Calculated properties

DFT (PBEsol) gives Fe₇Ir (space group I4/mmm) a volume of the unit cell (Z = 2) of 184.8 Å³. DFT (r2SCAN) gives Nb₅Pt (space group Cmmm) a unit cell volume (12 atoms) of 208.9 Å³. DFT (r2SCAN) gives Cr₇Al₂ (space group P-3m1) a cell volume of 107.5 Å³ and a number of formula units Z of 1. DFT (PBEsol) predicts that ZnMoSe₄ (space group P2/c) has a unit cell volume (12 atoms) of 258.8 Å³. hybrid DFT (HSE06) gives PbZn₃SSe₃ (space group Pmm2) a unit cell volume of 204.7 Å³ and a number of formula units Z of 1. hybrid DFT (HSE06) predicts that Ta₄Rh (space group I4/m) has a conventional cell volume of 170.5 Å³ and a number of atoms in the cell of 10. DFT (r2SCAN) predicts that Ru₂Rh₂Al₃Sn₂ (space group I4/mmm) has a unit cell volume (18 atoms) of 282.2 Å³. r²SCAN+rVV10 gives Ag₃Sn (space group I4/mmm) a volume of the conventional unit cell of 147.8 Å³, a number of formula units Z of 2 and a volume per atom of 18.48 Å³.